LaIrSbO6 in P312, No. 149 by r2SCAN shifted to the HSE06 gap -> RI at 589 nm (polarization ⊥ c) 2.40, n (E ∥ c, λ = 589 nm) 1.99